DFT results

NiIr5 (Cmmm); DFT-r2SCAN; ω_p: 6.31 eV; square root of the mean-square Fermi velocity: 4.52 ×10⁵ m/s; ρ·λ: 6.26 ×10⁻¹⁶ Ω m²; ω_p,min: 5.50 eV; Drude plasma energy (maximum over directions): 6.87 eV; resistivity–mean free path product along the best axis: 5.42 ×10⁻¹⁶ Ω m²
tetragonal CsN3 (#140), CB electrons; r2SCAN + SOC; thermopower S with 1e+18 carriers/cm³ at 600 K: -677 μV/K; thermopower S with 1e+19 carriers/cm³ at 600 K: -480 μV/K; thermopower S with 1e+20 carriers/cm³ at 600 K: -290 μV/K; thermopower S with 1e+21 carriers/cm³ at 600 K: -130 μV/K
Li4MgN3H3 (Imm2); DFT-HSE06; theoretical min. direct gap: 4.07 eV; theoretical energy gap including spin-orbit interaction: 4.07 eV
KAg2Be2F7 (#155); DFT-r2SCAN; mean atomic volume: 14.1 Å³ per atom
Rh2ZnGe (P4/mmm); r2SCAN+D3(BJ); mean atomic volume: 13.4 Å³ per atom
CuB2O4 (#82), double counting: following, bands: r2scan, kelvin: 600; r2SCAN+DMFT at 600 K, paramagnetic; DMFT long-time local moment along one axis in the paramagnetic state, maximum over sites: 0.91 Bohr magnetons; maximum DMFT instantaneous local moment √⟨m_z²⟩: 0.96 Bohr magnetons
sulvanite-type Cu3TaTe4, Cu vacancy, Δμ at the growth limit of lowest defect ΔH_f; r2SCAN+rVV10 with HSE06 band edges; ΔH_f (E_F = E_VBM + E_g/2): 0.32 eV
amorphous Hf58Sr31Ta11 oxide; DFT-r2SCAN (remark: a learned potential made the glass); static dielectric constant ε_0: 16.8
RbTi2(PO4)3 (R-3c); DFT-r2SCAN; ω_max: 1222 1/cm; average phonon frequency: 482 1/cm; T_D derived from the average phonon frequency: 925 K; largest gap in the phonon spectrum: 308 1/cm; energy of zero-point lattice vibrations: 89.6 meV atom⁻¹; specific heat at constant volume at 298 K: 0.634 J g⁻¹ K⁻¹
CaCl2 (Pbca); DFT-r2SCAN; Cl 3p electron count per atom (filled states): 5.8; Cl 3p-band center vs. VBM (occupied states): -1.22 eV
WTiSiC3 (#156); DFT-PBEsol (remark: without LO-TO splitting); maximum zone-center phonon frequency (no LO-TO splitting): 782 1/cm
Zr4WZn3 (#123); DFT-r2SCAN; unscreened intraband plasma energy: 3.37 eV; lowest of the three principal unscreened plasma energies: 2.44 eV; position of the lowest plasmon resonance: 15.60 eV; opaque-surface solar absorptance α_sol: 45 %; luminous transmittance T_lum for a 10 nm thin film: 22 %; hyperbolic window width: 0.00 eV
MoSi2-type Zr2Pd; vdW-DF2; N(E) within ~0.2 eV of E_F: 0.863 states/eV per atom; average Fermi velocity: 3.390 10⁵ m/s
double perovskite La2MgGeO6, at a temperature of 300 K; DFT-r2SCAN; cubic anharmonic force as a percentage of the harmonic force at classical thermal displacements: 13; 4ph percentage of the scattering rate of heat-carrying modes: 15; coherence contribution to lattice thermal conductivity in percent: 13
zinc-blende BAs, V_B-mediated Si_B diffusion, q=-2; RPA+ on r2SCAN's orbitals (remark: r2SCAN's own value at that k-point differs by 0.41 eV from that with the cell's usual sampling, so the defect's levels disperse or its state differs; this method missed its lab check); 3D migration barrier: 3.65 eV
Sc2Si (#194); HSE12+SOC; mean atomic volume: 18.9 Å³ per atom